Q: What does r2SCAN with HSE06 band edges give for an O-site vacancy (V_O) in monoclinic ordered Hg0.5Cd0.5O (C2/m, #12) (remark: further charges may be stable; The perfect crystal gains by a distortion that a defect or a carrier set off in another calculation, so it is probably unstable at 0 K, and these numbers are for the undistorted form)?
A: The zero phonon line (electron capture at charge +1) is 1.22 eV, the relaxation energy (electron capture at charge +1) is 0.29 eV, the mean phonon energy (electron capture at charge +1) is 32 meV, the lower bound on the Huang Rhys factor (electron capture at charge +1) is 9.0, the classical barrier to nonradiative capture (electron capture at charge +1) is 0.76 eV and the emission peak if radiative (electron capture at charge +1) is 0.93 eV.

Q: What does r2SCAN with HSE06 band edges give for an Y antisite on the Ta site (Y_Ta) in M'-type YTaO4 (remark: further charges may be stable)?
A: The zero phonon line (electron capture at charge -1) is 4.00 eV, the relaxation energy (electron capture at charge -1) is 1.12 eV, the mean phonon energy (electron capture at charge -1) is 53 meV, the lower bound on the Huang Rhys factor (electron capture at charge -1) is 21.1, the classical barrier to nonradiative capture (electron capture at charge -1) is 1.86 eV and the emission peak if radiative (electron capture at charge -1) is 2.88 eV.

Q: What does r2SCAN with HSE06 band edges give for a Mo atom occupying an As lattice site (Mo_As) in tetragonal NbO(AsO4) (P4/n, #85) (remark: further charges may be stable)?
A: The zero phonon line (hole capture at charge 0) is 3.94 eV, the relaxation energy (hole capture at charge 0) is 0.84 eV, the mean phonon energy (hole capture at charge 0) is 96 meV, the lower bound on the Huang Rhys factor (hole capture at charge 0) is 8.8, the classical barrier to nonradiative capture (hole capture at charge 0) is 2.84 eV and the emission peak if radiative (hole capture at charge 0) is 3.09 eV.

Q: What does r2SCAN+rVV10 with HSE06 band edges give for a Zr-site vacancy (V_Zr) in 1T-ZrS2 (remark: further charges may be stable)?
A: The zero phonon line (electron capture at charge -1) is 0.95 eV, the relaxation energy (electron capture at charge -1) is 0.30 eV, the mean phonon energy (electron capture at charge -1) is 29 meV, the lower bound on the Huang Rhys factor (electron capture at charge -1) is 10.3, the classical barrier to nonradiative capture (electron capture at charge -1) is 0.35 eV and the emission peak if radiative (electron capture at charge -1) is 0.65 eV.

Task: estimate the r2SCAN with HSE06 band edges result for an O atom occupying a N lattice site (O_N) in hexagonal MoN2 (P6_3/mmc, #194).
Answer: zero phonon line (hole capture at charge 0) 0.79 eV, relaxation energy (hole capture at charge 0) 0.49 eV, mean phonon energy (hole capture at charge 0) 39 meV, lower bound on the Huang Rhys factor (hole capture at charge 0) 12.4 and classical barrier to nonradiative capture (hole capture at charge 0) 0.05 eV

Task: estimate the r2SCAN with HSE06 band edges result for a Pt antisite on the La site (Pt_La) in double perovskite La2MgPtO6.
Answer: zero phonon line (electron capture at charge 0) 2.45 eV, relaxation energy (electron capture at charge 0) 1.00 eV, mean phonon energy (electron capture at charge 0) 41 meV, classical barrier to nonradiative capture (electron capture at charge 0) 0.52 eV, emission peak if radiative (electron capture at charge 0) 1.45 eV and emission width at 300 K (electron capture at charge 0) 0.59 eV

Task: estimate the r2SCAN with HSE06 band edges result for a native Si interstitial (Si_i) in ringwoodite (Mg2SiO4) (remark: further charges may be stable).
Answer: zero phonon line (hole capture at charge +1) 4.25 eV, relaxation energy (hole capture at charge +1) 1.25 eV, mean phonon energy (hole capture at charge +1) 87 meV, emission peak if radiative (hole capture at charge +1) 3.00 eV and emission width at 300 K (hole capture at charge +1) 0.80 eV

Task: estimate the r2SCAN with HSE06 band edges result for an Al-site vacancy (V_Al) in half-Heusler LiAlGe (remark: further charges may be stable).
Answer: zero phonon line (hole capture at charge -2) 0.21 eV and relaxation energy (hole capture at charge -2) 0.09 eV

Task: estimate the r2SCAN with HSE06 band edges result for a Pt antisite on the Zn site (Pt_Zn) in rhombohedral Sr3ZnPtO6 (R-3c, #167).
Answer: zero phonon line (hole capture at charge -1) 3.31 eV, relaxation energy (hole capture at charge -1) 1.39 eV, mean phonon energy (hole capture at charge -1) 52 meV, lower bound on the Huang Rhys factor (hole capture at charge -1) 26.8, classical barrier to nonradiative capture (hole capture at charge -1) 0.66 eV and emission peak if radiative (hole capture at charge -1) 1.92 eV

Q: What does HSE06 give for N on Al's site in ScAl7N8 (Cm) (site 2a at 0.51 0 0.01)?
A: The zero phonon line (hole capture at charge -1) is 2.72 eV, the relaxation energy (hole capture at charge -1) is 0.97 eV, the mean phonon energy (hole capture at charge -1) is 100 meV, the lower bound on the Huang Rhys factor (hole capture at charge -1) is 9.7, the classical barrier to nonradiative capture (hole capture at charge -1) is 0.79 eV and the emission peak if radiative (hole capture at charge -1) is 1.75 eV.

Q: What does r2SCAN+rVV10 with HSE06 band edges give for a C-site vacancy (V_C) in monoclinic C4H2Cl2N4O2 (C2/c, #15) (site 8f at 0.11 0.43 0.12)?
A: The zero phonon line (electron capture at charge +1) is 2.74 eV, the relaxation energy (electron capture at charge +1) is 0.54 eV, the mean phonon energy (electron capture at charge +1) is 148 meV, the classical barrier to nonradiative capture (electron capture at charge +1) is 2.25 eV, the emission peak if radiative (electron capture at charge +1) is 2.20 eV and the emission width at 300 K (electron capture at charge +1) is 0.67 eV.

Q: What does r2SCAN with HSE06 band edges give for a C atom occupying an O lattice site (C_O) in orthorhombic RbMoO3(IO3) (Pna2_1, #33) (site 4a at 0.06 0.52 0.97) (remark: further charges may be stable)?
A: The zero phonon line (hole capture at charge +2) is 2.18 eV, the relaxation energy (hole capture at charge +2) is 1.61 eV, the mean phonon energy (hole capture at charge +2) is 58 meV and the classical barrier to nonradiative capture (hole capture at charge +2) is 0.05 eV.

Task: estimate the r2SCAN with HSE06 band edges result for a Zn atom occupying a Li lattice site (Zn_Li) in monoclinic Li5ReO6 (C2/m, #12) (site 4g at 0 0.32 0) (remark: further charges may be stable).
Answer: zero phonon line (hole capture at charge 0) 2.66 eV, relaxation energy (hole capture at charge 0) 0.85 eV, mean phonon energy (hole capture at charge 0) 80 meV, lower bound on the Huang Rhys factor (hole capture at charge 0) 10.6 and emission peak if radiative (hole capture at charge 0) 1.81 eV

Q: What does r2SCAN with HSE06 band edges give for a F-site vacancy (V_F) in orthorhombic BaF2 (site 4c at 0.47 0.25 0.83)?
A: The zero phonon line (hole capture at charge 0) is 6.75 eV, the relaxation energy (hole capture at charge 0) is 1.17 eV, the mean phonon energy (hole capture at charge 0) is 28 meV, the lower bound on the Huang Rhys factor (hole capture at charge 0) is 41.2, the classical barrier to nonradiative capture (hole capture at charge 0) is 6.64 eV and the emission peak if radiative (hole capture at charge 0) is 5.58 eV.

Task: estimate the r2SCAN with HSE06 band edges result for interstitial Co (Co_i) in monoclinic ZrO2.
Answer: zero phonon line (hole capture at charge +1) 3.06 eV, relaxation energy (hole capture at charge +1) 1.10 eV, mean phonon energy (hole capture at charge +1) 63 meV, lower bound on the Huang Rhys factor (hole capture at charge +1) 17.6, classical barrier to nonradiative capture (hole capture at charge +1) 0.87 eV and emission peak if radiative (hole capture at charge +1) 1.96 eV

Q: What does r2SCAN with HSE06 band edges give for a native O interstitial (O_i) in tetragonal ZrSiO4 (I4_1/amd, #141) (remark: further charges may be stable)?
A: The zero phonon line (electron capture at charge 0) is 3.36 eV and the classical barrier to nonradiative capture (electron capture at charge 0) is 0.01 eV.

Task: estimate the HSE06 result for O vacancy in SrY2O4 (Pnma) (site 4c at 0.49 0.25 0.28) (remark: further charges may be stable).
Answer: zero phonon line (hole capture at charge +1) 3.03 eV, relaxation energy (hole capture at charge +1) 1.00 eV, mean phonon energy (hole capture at charge +1) 48 meV, lower bound on the Huang Rhys factor (hole capture at charge +1) 20.7, classical barrier to nonradiative capture (hole capture at charge +1) 1.03 eV and emission peak if radiative (hole capture at charge +1) 2.03 eV

Task: estimate the r2SCAN+rVV10 with HSE06 band edges result for O on Te's site in ZnTe (F-43m).
Answer: zero phonon line (hole capture at charge -1) 1.69 eV, relaxation energy (hole capture at charge -1) 0.13 eV, mean phonon energy (hole capture at charge -1) 22 meV, classical barrier to nonradiative capture (hole capture at charge -1) 4.80 eV, emission peak if radiative (hole capture at charge -1) 1.56 eV and emission width at 300 K (hole capture at charge -1) 0.20 eV

Task: estimate the r2SCAN with HSE06 band edges result for an O-site vacancy (V_O) in monoclinic Ba5SrO6 (C2/m, #12) (site 8j at 0.24 0.34 0.74) (remark: further charges may be stable).
Answer: zero phonon line (hole capture at charge +1) 2.49 eV, relaxation energy (hole capture at charge +1) 0.70 eV, mean phonon energy (hole capture at charge +1) 39 meV, lower bound on the Huang Rhys factor (hole capture at charge +1) 18.0, classical barrier to nonradiative capture (hole capture at charge +1) 1.14 eV and emission peak if radiative (hole capture at charge +1) 1.79 eV

Q: What does r2SCAN+rVV10 with HSE06 band edges give for a Cr atom occupying an As lattice site (Cr_As) in orthorhombic As2SO6 (P2_12_12, #18)?
A: The zero phonon line (hole capture at charge -1) is 3.50 eV, the relaxation energy (hole capture at charge -1) is 1.55 eV, the mean phonon energy (hole capture at charge -1) is 61 meV, the classical barrier to nonradiative capture (hole capture at charge -1) is 0.62 eV, the emission peak if radiative (hole capture at charge -1) is 1.95 eV and the emission width at 300 K (hole capture at charge -1) is 0.79 eV.

Q: What does r2SCAN+rVV10 with HSE06 band edges give for a Co atom occupying a Cd lattice site (Co_Cd) in tetragonal Ag2CdSiTe4 (I-42m, #121)?
A: The zero phonon line (hole capture at charge -1) is 0.88 eV, the relaxation energy (hole capture at charge -1) is 0.13 eV, the mean phonon energy (hole capture at charge -1) is 22 meV, the lower bound on the Huang Rhys factor (hole capture at charge -1) is 5.9, the classical barrier to nonradiative capture (hole capture at charge -1) is 1.13 eV and the emission peak if radiative (hole capture at charge -1) is 0.76 eV.

Task: estimate the r2SCAN with HSE06 band edges result for Ba vacancy in Ba3SrSb2O9 (P-1) (site 2i at 0.36 0.68 0.6).
Answer: zero phonon line (electron capture at charge -1) 3.61 eV, relaxation energy (electron capture at charge -1) 1.64 eV, mean phonon energy (electron capture at charge -1) 53 meV, classical barrier to nonradiative capture (electron capture at charge -1) 0.59 eV, emission peak if radiative (electron capture at charge -1) 1.97 eV and emission width at 300 K (electron capture at charge -1) 0.79 eV

Task: estimate the r2SCAN+rVV10 with HSE06 band edges result for a Se antisite on the Mo site (Se_Mo) in 2H-MoSeS (P6_3mc, #186) (remark: further charges may be stable).
Answer: zero phonon line (hole capture at charge -1) 0.71 eV, relaxation energy (hole capture at charge -1) 0.04 eV, emission peak if radiative (hole capture at charge -1) 0.67 eV and emission width at 300 K (hole capture at charge -1) 0.10 eV

Q: What does r2SCAN with HSE06 band edges give for P on N's site in beta-Si3N4 (P63/m) (site 6h at 0.33 0.3 0.25) (remark: further charges may be stable)?
A: The zero phonon line (electron capture at charge +1) is 4.81 eV, the relaxation energy (electron capture at charge +1) is 1.25 eV, the mean phonon energy (electron capture at charge +1) is 61 meV, the lower bound on the Huang Rhys factor (electron capture at charge +1) is 20.5, the classical barrier to nonradiative capture (electron capture at charge +1) is 2.55 eV and the emission peak if radiative (electron capture at charge +1) is 3.57 eV.